Simulation summary

Compound & Symmetry & Functional & Formation energy from the elements [eV per atom] \\
\hline
CeGeNa2Se4 & P2/m & r²SCAN+rVV10 & -1.27 \\